Compound	Symmetry	expt.	Theory	Calculated bandgap energy [eV]
Cd<sub>2</sub>P<sub>2</sub>Se<sub>6</sub> (cadmium phosphorus triselenide)	R-3, #148	band gap 2.28 eV (rhombohedral)	r2SCAN+D4	1.65